First-principles data

We ran r²SCAN with HSE06 band edges on a film of PtSb on 4H-SiC(0001) (remark: this method failed its lab check) and found that its electron barrier is 1.76 eV and its hole barrier is 1.38 eV.
We ran r²SCAN+rVV10 with HSE06 band edges on Pnma IrSi(101)/F-43m GaSb(110) (remark: this method failed a lab check: a barrier's change between two metals on one substrate) and found that its electron barrier is 0.46 eV and its hole barrier is 0.16 eV.